Calculated properties

Crystal & Symmetry & System & Method & Magnetic-ion contribution to the states at the poorer edge of the DMFT gap (0 if there is no gap or a wide band sets it) [%] & Electronic heat capacity coefficient by DMFT [mJ/(mol K²)] \\
\hline
Y2Co3P4 & Cmce & double counting: fixed, bands: r2scan, kelvin: 600 & r2SCAN+DMFT at 600 K with a fixed double counting & 0.00 & 23.94 \\
Ti2VC3 & Immm & - & r2SCAN+DMFT at 600 K with a fixed double counting & 0.00 & 5.10 \\